Ho6OsO12 (space group R-3, #148) / r2SCAN with the gap of HSE06, with independent particles / film's extinction coefficient k at 193 nm: 0.13 / film's refractive index n at 193 nm: 2.16
MnFe3Al4 (space group P4/mmm, #123) / r2SCAN, with independent particles / film's extinction coefficient k at 193 nm: 2.53 / film's refractive index n at 193 nm: 1.62
Y3CBi (space group Cmmm, #65) / r2SCAN+rVV10, with independent particles / film's extinction coefficient k at 193 nm: 1.84 / film's refractive index n at 193 nm: 1.25